Task: estimate the r2SCAN+D3 result for amorphous As0.48Se0.43Ge0.09 (remark: a learned potential made the glass).
Answer: calculated bandgap without tail states 1.643 eV

Q: What does hybrid DFT (HSE06) give for amorphous Te0.52Ge0.28Si0.2 (remark: a learned potential made the glass)?
A: The calculated bandgap without tail states is 1.487 eV.